First-principles data

crystal  symmetry  system  functional  remark  result
melt-quenched amorphous (ZrO2)0.757(Lu2O3)0.107(La2O3)0.077(HfO2)0.059  -  -  r²SCAN+rVV10  a learned potential made the glass  material density 6.347 g/cm³; tensile modulus 116.395 GPa; average cation coordination number 6.378; mean bond length 2.197 Å; energy of formation -3.695 eV atom⁻¹
Mg3Hf2ZrN6  C2/m, #12  600 K  r2SCAN  -  cutoff frequency for 50% of the phonon heat transport 74 cm-1; cutoff frequency for 90% of the phonon heat transport 297 cm-1